crystal	symmetry	functional	result
GaAsSSe3	P1	TM	cell volume (Z = 1) 153.2 Å³; volume per atom 25.53 Å³
potassium lutetium mercury fluoride (KLuHgF6)	P-6, hexagonal	DFT (r2SCAN)	cell volume 116.9 Å³; number of atoms in the cell 9